{"formula": "Sm3OsO7", "sg": "Cmcm", "xc": "r²SCAN", "Os-site m_spin magnitude (incl. SOC, excl. 4f moments) [Bohr magnetons]": 1.27}